r²SCAN shifted to the HSE06 gap run on Ba2CeCu2S5 (space group C2/m) finished: refractive index at long wavelengths = 2.62, electronic permittivity = 6.87, refractive index at 589 nm = 3.00, birefringence at long wavelengths = 0.392, birefringence at 589 nm = 0.634, onset of direct absorption at 1 per μm = 1.57 eV